Mg8Ni15RhO24 in #35 was studied in r²SCAN+U, where its cell volume V equals 889.9 Å³ and its number of atoms in the cell equals 96.
Within DFT (r2SCAN), La2Mn2CSi2 in #12 is found to have a unit cell volume (14 atoms) of 255.4 Å³.
Within DFT (r2SCAN), KBaLaWO6 in #216 is found to have a unit cell volume of 634.0 Å³ and a number of formula units Z of 4.
Within BEEF-vdW, Y2ScInN in #123 is found to have a conventional cell volume (Z = 1) of 105.1 Å³ and a volume per atom of 21.02 Å³.
Within DFT (r2SCAN), K2AgBiF6 in #14 is found to have a conventional cell volume of 360.6 Å³ and a number of formula units Z of 2.
AuAg in #51 was studied in PET-MAD-S 1.6 (machine-learned potential), where its unit cell volume equals 70.72 Å³ and its number of formula units Z equals 2.
Ca2SOCl2 in C2 was studied in HSE06+D3, where its unit cell volume (Z = 2) equals 277.2 Å³ and its volume per atom equals 23.10 Å³.
La3Pd7Ge4 in #12 was studied in DFT (r2SCAN), where its unit cell volume equals 537.9 Å³ and its number of atoms in the cell equals 28.
Within DFT (r2SCAN), Sc2Ti3O9 in Cmc21 is found to have a cell volume V (Z = 4) of 673.1 Å³.
Within DFT (r2SCAN), Zr6CdGa in #200 is found to have a cell volume V of 171.3 Å³, a number of formula units Z of 1 and a volume per atom of 21.41 Å³.
Within DFT (PBEsol), RePt8 in #139 is found to have a conventional cell volume (Z = 2) of 269.2 Å³ and a volume per atom of 14.96 Å³.
YSc2AlN4 in #10 was studied in DFT (PBEsol), where its conventional cell volume equals 91.09 Å³ and its number of atoms in the cell equals 8.